hexagonal Ti3Sn by PET-OMAD-S (machine-learned potential) => cell volume V (Z = 2) 138.7 Å³
Mg2LaZnHg in Cmcm, orthorhombic by r2SCAN => unit cell volume 482.7 Å³, number of formula units Z 4
HfZrTi2O8 in Pmmm by PBEsol => unit cell volume 137.5 Å³, number of formula units Z 1, volume per atom 11.46 Å³
Ti6Pd7Al16 in Fm-3m, cubic by r2SCAN => conventional cell volume (116 atoms) 1795 Å³, volume per atom 15.47 Å³
Sc2GeS in I-42d, tetragonal by PET-MAD-S 1.6 (machine-learned potential) => unit cell volume (16 atoms) 429.3 Å³
TiCoRu2Al2 in P-3m1, trigonal by r2SCAN => volume of the unit cell (Z = 1) 78.42 Å³, volume per atom 13.07 Å³
Y4AlSb5 in I4/m, tetragonal by PBEsol => cell volume 557.0 Å³, number of formula units Z 2, volume per atom 27.85 Å³
N3SeS4Cl5 in P21/c, monoclinic by r²SCAN+rVV10 => volume of the conventional unit cell (52 atoms) 1167 Å³
ordered Mg0.25Zn0.75Se in Cm, monoclinic by PBE+D3 => unit-cell volume (16 atoms) 380.1 Å³, volume per atom 23.76 Å³
Ag3Pt in Pm-3m by PET-OMAD-S (machine-learned potential) => cell volume 64.26 Å³, number of atoms in the cell 4
Rb2TiOCl4 in P4mm, tetragonal by r²SCAN+rVV10 => volume of the unit cell 216.5 Å³, number of atoms in the cell 8
Cs3Sb2I9 in P-3m1 by r²SCAN-L => unit cell volume 659.1 Å³, number of atoms in the cell 14, volume per atom 47.08 Å³
TiAu4Al3 in P4/mmm by PBEsol => cell volume 128.5 Å³, number of atoms in the cell 8
AuInSe2 in P1, triclinic by r2SCAN => volume of the unit cell 219.7 Å³, number of atoms in the cell 8
Xe in P63/mmc, hexagonal by SevenNet-l3i5+D3(BJ) (machine-learned potential) => unit-cell volume (2 atoms) 124.8 Å³
HfN in P63/mmc, hexagonal by PBEsol => unit cell volume (4 atoms) 45.57 Å³